crystal  space group  case  theory  result
BiGaO3  Cmcm  -  DFT (r2SCAN)  density 9.09 g/cm³; energy above competing phases 122 meV/atom; cohesive energy 4.31 eV/atom
Ag2Hg6BiSbO12  R-3  -  SCAN+rVV10  electron effective mass 0.69 electron masses
SrSc2O4  Fd-3m  -  DFT (r2SCAN)  bulk over shear modulus 3.45; longitudinal sound speed 6.88 km/s; transverse sound speed 3.15 km/s; mean sound speed 3.55 km/s; Debye temperature 436 K; minimum lattice thermal conductivity 1.3 W/(m K)
Pnma MoO3(100) on P42/nmc ZrO2(101), fit 3  -  -  r²SCAN+rVV10  work of separation 0.251 J/m²; shortest distance across 2.53 Å; interface dipole -0.323 eV
MgLaZn2In  C2  -  DFT-PBEsol  density 6.177 g/cm³; mean distance to the nearest neighbour 2.719 Å; lattice constant a 6.236 Å; lattice constant b 18.67 Å; lattice constant c 6.455 Å; β of the conventional cell 118.7 °
RbKPb2Sb2  P3m1  -  r²SCAN+rVV10  hole mass (in the ab plane) 0.43 m_e; hole mass (along c) 0.26 m_e
Li2BaTiO4  I-42m  +1.5% uniaxial strain along [001], other dimensions held  HSE06+BSE  binding energy of the lowest direct exciton 1.590 eV; energy of the lowest bright exciton 4.883 eV; refractive index at 589 nm with excitons 2.017
YRhIn  Pnma  -  DFT (r2SCAN)  resistivity times mean free path along worst axis 50.6 ×10⁻¹⁶ Ω m²
CsAg2MoBr8  P-1  -  r²SCAN+U+rVV10  electron mass (at 9° from [1−1−1]) 0.79 m_e; electron mass (at 22° from the normal to the ac plane) 2.0 m_e; electron mass (at 20° from [101]) 33 m_e
SrGaTeO6  P-31c  -  DFT (r2SCAN)  log moment slope with log volume 0.06; hydrostatic bulk modulus 89.3 GPa
MgNi2Ge2  I4/mmm  -  DFT (r2SCAN)  volume 15.1 Å³ per atom
orthorhombic perovskite YInO3  -  -1.6% biaxial strain in the (010) plane  DFT-PBEsol  lowest optical phonon at the zone centre (negative if imaginary) 66.17 cm⁻¹; mean electronic relative permittivity 4.625; long-wavelength refractive index (mean over directions) 2.151
perovskite LaZrO2N  -  -  DFT (r2SCAN)  mean phonon frequency (La) 119 cm-1; mean phonon frequency (Zr) 219 cm-1; mean phonon frequency (O) 376 cm-1; mean phonon frequency (N) 429 cm-1
TiPtS4  P-3m1  -  HSE06+D3(BJ)  calculated smallest direct gap 0.772 eV
CaMg3Si3O10  P-1  -  hybrid DFT (HSE06)  calculated least direct gap 5.43 eV; calculated band gap with spin-orbit coupling 5.38 eV
Y11Cu4Al9  Cmmm  -  DFT (r2SCAN)  plasma frequency 2.67 eV; rms Fermi velocity 3.03 ×10⁵ m/s; resistivity times mean free path 23.3 ×10⁻¹⁶ Ω m²; lowest plasma frequency 1.68 eV; highest plasma frequency 3.83 eV; resistivity times mean free path along best axis 12.3 ×10⁻¹⁶ Ω m²